Calculated properties

Calculations on MgIn2S4 (I-42m) with r2SCAN+rVV10 yield a mean force-constant self-term for Mg of 115 N/m, a mean force-constant self-term for In of 167 N/m and a mean force-constant self-term for S of 132 N/m.

With r2SCAN+rVV10, we obtain for Sc2Se3 (P2_1/m) a mean force-constant self-term for Sc of 128 N/m and a mean force-constant self-term for Se of 108 N/m.

Calculations on hexagonal BaAl2O4 (P6_3) with DFT (r2SCAN) yield a mean force-constant self-term for Ba of 89 N/m, a mean force-constant self-term for Al of 476 N/m and a mean force-constant self-term for O of 268 N/m.

Calculations on LiPF6 (R-3) with DFT (r2SCAN) yield a mean force-constant self-term for Li of 40 N/m, a mean force-constant self-term for P of 884 N/m and a mean force-constant self-term for F of 234 N/m.

With DFT (r2SCAN), we obtain for RbH2Cl3 (C2/c) a mean force-constant self-term for Rb of 21 N/m, a mean force-constant self-term for H of 85 N/m and a mean force-constant self-term for Cl of 94 N/m.

With DFT (r2SCAN), we obtain for KYbSiS4 (P21) a mean force-constant self-term for K of 21 N/m, a mean force-constant self-term for Yb of 107 N/m, a mean force-constant self-term for Si of 307 N/m and a mean force-constant self-term for S of 135 N/m.

Calculations on RbIn(SeO4)2 (R-3) with DFT (r2SCAN) yield a mean force-constant self-term for Rb of 24 N/m, a mean force-constant self-term for In of 261 N/m, a mean force-constant self-term for Se of 947 N/m and a mean force-constant self-term for O of 268 N/m.

Calculations on MnVF6 (P-1) with r2SCAN+U yield a mean force-constant self-term for Mn of 163 N/m, a mean force-constant self-term for V of 525 N/m and a mean force-constant self-term for F of 119 N/m.